15R-zinc sulfide (R3m, rhombohedral)
functional: LAK
remark: doubtful: it includes the strain energy of another functional's geometry
total energy with respect to the P3m1 structure: 0.94 meV per atom